When cubic GaCr4S8 in F-43m, #216 is calculated with DFT (PBE), the magnetic moment is 0.00 μB per atom. When monoclinic Lu2(CN2)Br4 in C2/m, #12 is calculated with r2SCAN+D4, the magnetic moment is 0.00 μB per atom. We ran r2SCAN meta-GGA on orthorhombic U2Si in Cmcm, #63 and found that its magnetic moment is 0.04 μB per atom. We ran HSE06+D3 on orthorhombic NaZnAs in Pnma, #62 and found that its magnetic moment is 0.00 μB per atom. When orthorhombic CaThGe3 in Cmcm, #63 is calculated with r2SCAN meta-GGA, the magnetic moment is 0.00 μB per atom. When orthorhombic YMnAl in Amm2, #38 is calculated with r2SCAN meta-GGA, the magnetic moment is 0.02 μB per atom. When hexagonal Zr3OsGa5 in P-62m, #189 is calculated with DFT (PBEsol), the magnetic moment is 0.00 μB per atom. We ran r2SCAN meta-GGA on Ni3Si5P in P3m1 and found that its magnetic moment is 0.00 μB per atom.